Calculated properties

formula  space group  functional  cell volume (8 atoms) [Å³]
FeB-type LaSi  Pnma  PBE+D3  202.0